Formula & Symmetry & Case & Theory & Remark & Result \\
\hline
BaCaSbI & R$\bar{3}$m, rhombohedral & - & HSE06 hybrid DFT & - & computed smallest valence-to-conduction band separation at the same k-point 2.53 eV; computed band gap in the presence of spin-orbit coupling 2.27 eV; computed lowest direct bandgap including spin-orbit interaction 2.39 eV \\
Ba$_{2}$Cu$_{2}$P$_{2}$Te$_{2}$O$_{13}$ & C2/c, monoclinic & - & r2SCAN meta-GGA & - & energy above the hull (EAH) 0.0 meV per atom; E$_{coh}$ 4.90 eV/atom; D$_{calc}$ 5.22 g cm⁻³; formation energy with SOC -2.037 eV/atom \\
double perovskite Cs$_{2}$NaInBr$_{6}$ & - & - & HSEsol & - & mean atomic volume 33.8 A^3/atom \\
Rh3NdC & Pm-3m, No. 221 & - & r2SCAN meta-GGA & - & wavelength of the reflectance dip 690 nm; reflectance at the dip minimum 49 % \\
CaIn$_{2}$P$_{2}$ & R$\bar{3}$m, rhombohedral & - & HSE06+SOC & - & undoped a-axis Seebeck coefficient at 600 K -477 μV K⁻¹; undoped a-axis Seebeck coefficient at 900 K -366 μV K⁻¹; undoped thermopower at 600 K with ∇T along c 386 μV K⁻¹; undoped thermopower at 900 K with ∇T along c 320 μV K⁻¹ \\
InGaAs$_{2}$(100) [zincblende (110)]/RbTbSe$_{2}$(10$\bar{1}$4) interface & - & - & r2SCAN+rVV10 & - & work of separation W$_{sep}$ 0.57 J m⁻²; minimum atom–atom distance between film and substrate 2.76 angstrom; interface dipole Δ 1.02 eV \\
Ag$_{2}$PdO$_{2}$ & Immm, orthorhombic & holes & HSE06+SOC & - & thermopower S with 1e+18 carriers/cm³ at 600 K 679 μV K⁻¹; thermopower S with 1e+19 carriers/cm³ at 600 K 481 μV K⁻¹; thermopower S with 1e+20 carriers/cm³ at 600 K 287 μV K⁻¹; thermopower S with 1e+21 carriers/cm³ at 600 K 127 μV K⁻¹ \\
La$_{5}$YCo$_{3}$ & C2/m, monoclinic & - & r2SCAN meta-GGA & - & La 5d partial density of states at the Fermi level per eV per La atom 0.72; La 4f partial density of states at the Fermi level per eV per La atom 0.069; Y 4d partial density of states at the Fermi level per eV per Y atom 0.60; Co 3d partial density of states at the Fermi level per eV per Co atom 0.26 \\
ordered Hf$_{2}$In$_{0.5}$Al$_{0.5}$ & P$\bar{6}$m2, hexagonal & fixed Sc$_{4}$InAl cell & DFT (PBEsol) & - & phonon-limited basal-plane resistivity at room temperature 76.16 μΩ·cm; phonon-limited resistivity along the c axis at room temperature 52.85 μΩ·cm; dimensionless electron–phonon coupling λ$_{el}$-ph 0.615; electron mean free path at room temperature 2.236 nm \\
Zn(NH3)CO3 & Pna21 & F on O's site, site 4a at 0.22 0.97 0.17, in equilibrium with the phases into which the crystal would decompose & r2SCAN+rVV10 with HSE06 band edges & - & formation energy for E$_{F}$ in the middle of the band gap 2.14 eV \\
Tl2CuVSe4 & C2 & (110) surface & r2SCAN+rVV10 & may be polar & γ$_{surf}$ 0.40 J m⁻² \\
SrMnRhO$_{6}$ & P312, trigonal & - & r2SCAN meta-GGA & - & rms thermal displacement of Sr atoms parallel to c at 298 K 0.074 angstrom; 298 K rms displacement ⟨u_⊥c²⟩^(1/2) of strontium atoms 0.097 angstrom; rms thermal displacement of Mn atoms parallel to c at 298 K 0.084 angstrom; 298 K rms displacement ⟨u_⊥c²⟩^(1/2) of manganese atoms 0.065 angstrom; rms thermal displacement of Rh atoms parallel to c at 298 K 0.079 angstrom; 298 K rms displacement ⟨u_⊥c²⟩^(1/2) of rhodium atoms 0.061 angstrom \\
CuHg$_{2}$GaS$_{4}$ & I$\bar{4}$, tetragonal & - & r2SCAN meta-GGA & - & net magnetic moment μ 0.00 μB per atom \\
LaIrIn$_{4}$Ga & P4/mmm, tetragonal & - & r2SCAN meta-GGA & - & real part of the relative permittivity at 633 nm -4.7; imaginary permittivity ε″ at 633 nm 24 \\
strontium hexafluoroaurate(V) & P$\bar{4}$m2, tetragonal & - & r2SCAN+rVV10 & - & monolayer EA 7.85 eV; layer height h from lowest to highest nucleus 7.62 angstrom; monolayer strain on release from the crystal -7.0 %; bulk interlayer spacing 6.50 angstrom; min. interlayer contact length 2.70 angstrom \\
MnPd2Co3 & C2/m & - & r2SCAN meta-GGA & - & D$_{calc}$ 9.359 g cm⁻³; average nearest-neighbor distance 2.624 angstrom; cell parameter a 8.430 angstrom; b-axis length 3.744 angstrom; cell parameter along the c axis 5.274 angstrom; conventional-cell β 108.6 degrees \\
MnCo$_{2}$In & Fm$\bar{3}$m, cubic & - & PBEsol+DMFT & - & largest paramagnetic-state d-shell local moment at long times 3.580 Bohr magnetons; largest instantaneous d-electron local moment 3.735 Bohr magnetons \\
AuSn$_{2}$ & Pnnm, orthorhombic & - & r2SCAN meta-GGA & - & Fermi-level density of states 0.31 per eV per atom \\
CaSc2O4 & Fd-3m & Li on Ca's site & r2SCAN with HSE06 band edges & - & no. of unpaired e⁻ (charge +1) 0.00; no. of unpaired e⁻ (charge 0) 1; no. of unpaired e⁻ (charge -1) 0.00 \\
monoclinic Y$_{4}$Al$_{2}$O$_{9}$ & - & magnesium-on-aluminum substitution (Mg$_{Al}$), 4e (0.09, 0.68, 0.38) & r2SCAN with HSE06 band edges & - & E$_{ZPL}$ (electron capture, initial charge 0) 4.58 eV; d$_{FC}$ (electron capture, initial charge state 0) 1.47 eV; average vibrational quantum for electron capture by a centre of charge 0 60 meV; lower bound on the electron–phonon coupling strength (Huang–Rhys S) for electron capture at defect charge 0 24.6; classical barrier height E$_{b}$ for radiationless electron capture at defect charge 0 1.65 eV; emission maximum assuming radiative electron capture by a center of charge 0 3.11 eV \\
RbCuPuCl$_{5}$ & C2/c, monoclinic & - & r2SCAN+rVV10 shifted to the HSE06 gap & - & zero-frequency electronic refractive index 1.77; high-frequency relative permittivity 3.14; refractive index at a wavelength of 589 nm 1.84; double refraction at long wavelengths 0.060; birefringence at 589 nm 0.085; Abbe coefficient 10 \\
AlZr$_{4}$N$_{3}$ & P6$_{3}$/mmc, hexagonal & (10$\bar{1}$0) facet, Al (out of AlZr$_{2}$N$_{2}$) termination above 2 Zr (out of Zr$_{4}$N$_{2}$), 2 N (out of AlZr$_{2}$N$_{2}$), AlZr$_{2}$ (out of AlZr$_{2}$N$_{2}$), Zr$_{2}$N$_{2}$ (out of Zr$_{4}$N$_{2}$), Zr$_{2}$N$_{2}$ (out of AlZr$_{2}$N$_{2}$) and AlZr$_{2}$N$_{2}$ & r2SCAN meta-GGA & - & vacuum work function 3.08 eV \\
MnRh$_{5}$Pd$_{2}$ & I4/mmm, tetragonal & - & r2SCAN meta-GGA & - & mean Mn Bader volume 9.6 Å3; mean Rh Bader volume 14.7 Å3; mean Pd Bader volume 14.5 Å3 \\
Li$_{3}$Nd$_{2}$Te$_{12}$Se$_{2}$ & P$\bar{4}$m2, tetragonal & - & vdW-DF3-opt2 & - & enthalpy of formation -0.67 eV/atom \\